DFT results

DFT (r2SCAN) predicts that tetragonal ZnPd₅As [P4/mmm, tetragonal] has an enthalpy of formation of -0.43 eV atom⁻¹.
DFT (r2SCAN) gives orthorhombic CoTbSi₂ [Cmcm, orthorhombic] an enthalpy of formation of -0.76 eV atom⁻¹.
DFT (PBEsol) gives rhombohedral Ti₆ZrN₇ [R-3m, rhombohedral] an enthalpy of formation of -1.93 eV atom⁻¹.
MS1 predicts that tetragonal NiPt₂HfGe₂ [P-4m2, tetragonal] (remark: doubtful: it includes the strain energy of another functional's geometry) has an enthalpy of formation of -0.51 eV atom⁻¹.
r²SCAN+D4 predicts that rhombohedral La₄SeSI₄ [R-3m, rhombohedral] has an enthalpy of formation of -1.99 eV atom⁻¹.
DFT (r2SCAN) predicts that hexagonal GaTi₂O [P6₃/mmc, hexagonal] has an enthalpy of formation of -1.59 eV atom⁻¹.
r²SCAN+rVV10 gives orthorhombic BeZnSe₂ [Pca2₁, orthorhombic] an enthalpy of formation of -0.88 eV atom⁻¹.
DFT (r2SCAN) gives hexagonal Ti₂GeH [P6₃/mmc, hexagonal] an enthalpy of formation of -0.40 eV atom⁻¹.
DFT (r2SCAN) predicts that Ti6Ir2N [C2/m] has an enthalpy of formation of -0.92 eV atom⁻¹.
DFT (r2SCAN) gives cubic ZrAg₂TeO₆ [Fm-3m, cubic] an enthalpy of formation of -1.56 eV atom⁻¹.
PET-OMAD-S (machine-learned potential) predicts that monoclinic AlAgGeS₄ [C2, monoclinic] has an enthalpy of formation of -0.54 eV atom⁻¹.
r²SCAN+rVV10 gives SbO(AsO4) [P4/n] an enthalpy of formation of -1.41 eV atom⁻¹.
DFT (r2SCAN) predicts that tetragonal Al₆GaCu [P4/mmm, tetragonal] has an enthalpy of formation of 0.01 eV atom⁻¹.
r²SCAN+rVV10 gives monoclinic C₁₀H₈I₂N₂Zn [C2/c, monoclinic] an enthalpy of formation of -0.10 eV atom⁻¹.
DFT (PBEsol) predicts that cubic InCu₃C [Pm-3m, cubic] has an enthalpy of formation of 0.40 eV atom⁻¹.
DFT (PBEsol) predicts that tetragonal SnGa₂Mg₄Ba [P4/mmm, tetragonal] has an enthalpy of formation of -0.31 eV atom⁻¹.